Simulation summary

Task: estimate the r²SCAN result for KNaCmNbO<sub>5</sub> (space group No. 129).
Answer: total magnetization 0.00 μB per formula unit

Q: What does r2SCAN+rVV10 give for LiCmTe<sub>2</sub> (space group No. 166)?
A: The total magnetization is 0.00 μB per formula unit.

Q: What does r2SCAN+U give for Ba2Cu2CmNbO8 (space group P4/mmm)?
A: The total magnetization is 0.00 μB per formula unit.